formula	space group	system	functional	remark	result
TiSnO4	I41md	O vacancy, site 8b at 0 0.2 0.24	r²SCAN with HSE06 band edges	further charges may be stable	zero phonon line (hole capture at charge 0) 2.41 eV; relaxation energy (hole capture at charge 0) 1.23 eV; mean phonon energy (hole capture at charge 0) 56 meV; lower bound on the Huang Rhys factor (hole capture at charge 0) 22.1; classical barrier to nonradiative capture (hole capture at charge 0) 0.28 eV; emission peak if radiative (hole capture at charge 0) 1.18 eV
Sc2PtAl	Pmm2	-	r2SCAN meta-GGA	-	permittivity at 633 nm (ε1) 1.9; permittivity at 633 nm (ε2) 17
IrWSe5	P2_1	-	r²SCAN+rVV10	-	formation energy -0.33 eV per atom
CsMgMoCl6	P312	-	r²SCAN+SOC	-	spin magnetisation 0.13 T